Computed values

Within r2SCAN+U, CsK2CrO4 [I-42m] is found to have a unit-cell volume of 315.5 Å³, a number of formula units Z of 2 and a volume per atom of 19.72 Å³.
Within r2SCAN meta-GGA, Mg4Pd2SnGe [P-6m2] is found to have a unit-cell volume of 150.6 Å³ and a number of formula units Z of 1.